First-principles data

According to r2SCAN+SOC, hole-type charge carriers in orthorhombic Hg3CdSe4 [Pmn21] (remark: The undoped crystal's own electrons and holes change the coefficient by 10 μV/K or more up to 10¹⁹ per cm³ at 300 K, up to 10²⁰ at 600 K and up to 10²⁰ at 900 K, and the second set's often at heavier doping and lower temperature too. Those values, of which some even have their sign reversed, hang on the gap, and on giving electrons and holes the same relaxation time. r2SCAN can close a real gap. HSE06 gives these bands a gap of 0.21 eV) has a peak relaxation-time-normalized power factor at 300 K of 5.7 ×10¹⁰ W/(m K² s), a peak relaxation-time-normalized power factor at 600 K of 18 ×10¹⁰ W/(m K² s) and a peak relaxation-time-normalized power factor at 900 K of 32 ×10¹⁰ W/(m K² s).
According to HSE06+D3, rhombohedral Ga2TeS [R3m] has a length of lattice vector a of 3.853 Å, a c-axis length of 24.64 Å, a calculated density of 4.704 g/cm³, an average nearest-neighbor distance of 2.468 Å, a minimum first-shell distance around Ga of 2.416 Å and a longest Ga–neighbour distance in the first coordination sphere of 2.601 Å.
According to r2SCAN+rVV10, rhombohedral Ta2Mo2O11 [R-3m] has a Mo NQCC (absolute value) of 0.798 MHz and a frequency of the uppermost Mo NQR line of 0.239 MHz.
According to r2SCAN+U, triclinic SrFeF6 [P-1] has an energy offset ΔE to the next same-spin valence band of 1.11 eV and a ΔE to VB top of opposite spin of 0.94 eV.
According to r2SCAN+U, monoclinic Zn2Ni3O8 [C2/m] has an E above hull of 81 meV/atom and a calculated density of 5.73 g/cm³.
At the r2SCAN level, Sc6CS2 [P21/c] (remark: metallic, and in good metals electrons carry most of the heat) shows a B/G of 1.57, a longitudinal speed of sound of 6.66 km s⁻¹, a sound velocity v_T (shear mode) of 3.91 km s⁻¹, an average speed of sound of 4.33 km s⁻¹, a Debye temperature of 486 K and a minimum phonon thermal conductivity of 1.1 W/mK.
According to AM05, the (10-10) facet of hexagonal Ti6Ga2As [P-62m] (slab thickness = 6.0 Å) (remark: doubtful: it includes the strain energy of another functional's geometry) has a surface formation energy of 2.43 J m⁻².
According to r2SCAN, Ba7Ta2Nb4O21 [R-3m] has a partial DOS of Ba 5d states at E_F per eV and Ba atom of 0.020, a partial DOS of Ta 5d states at E_F per eV and Ta atom of 0.28, a partial DOS of Nb 4d states at E_F per eV and Nb atom of 0.82 and a partial DOS of O 2p states at E_F per eV and O atom of 0.028.